## AgCrO2F2 (P21/m), at 300 K
r2SCAN+U results
median mean free path of heat-carrying phonons: 3.0 nm
v_median of heat-carrying phonons: 2.2 km s⁻¹
median lifetime of the phonons responsible for heat conduction: 1.7 ps

## Rb₃Ti₃P₇S₂₅ (P6₃, hexagonal)
r2SCAN+rVV10 results
me*: 5.90 m0